Simulation summary

## Nb4SiC2(130) slab (space group Cmcm, orthorhombic)
r²SCAN results
specific surface energy: 1.94 J/m^2

## B20 PdAl(100) slab
r²SCAN results
specific surface energy: 1.52 J/m^2

## K6MnS4(11-20) slab (space group P63mc, hexagonal), K-terminated, with KS beneath
r²SCAN+rVV10 results
specific surface energy: 0.40 J/m^2

## β-SnSe(111) slab (space group Cmcm, orthorhombic), SnSe-terminated, with SnSe beneath
r²SCAN+rVV10 results
specific surface energy: 0.32 J/m^2

## Al2Te2S(110) slab (space group Cc, monoclinic)
r²SCAN+rVV10 results
remark: may be polar
specific surface energy: 0.59 J/m^2

## Pd5Al6(123) slab (space group Immm, orthorhombic)
r²SCAN results
specific surface energy: 1.34 J/m^2

## pyroxene-type BiGaO3(001) slab
r²SCAN results
specific surface energy: 0.66 J/m^2

## Pb3S2Se(001) slab (space group Immm, orthorhombic), film 12.7 angstroms in thickness
r²SCAN+SOC results
remark: doubtful: it includes the strain energy of another functional's geometry
specific surface energy: 0.29 J/m^2

## BaSn2P2(100) slab (space group P42mc, tetragonal)
r²SCAN results
remark: perhaps lowered by a distortion
specific surface energy: 0.83 J/m^2

## BeAl2SiN4(110) slab (space group I-4, tetragonal)
r²SCAN results
remark: may be polar
specific surface energy: 2.92 J/m^2

## SrPtZn(101) slab (space group Pnma, orthorhombic), Sr-terminated, with SrPt beneath
r²SCAN results
specific surface energy: 0.66 J/m^2

## Nb5Bi(100) slab (space group Cmmm, orthorhombic), film 4.6 angstroms in thickness
GGA-PBEsol results
specific surface energy: 1.81 J/m^2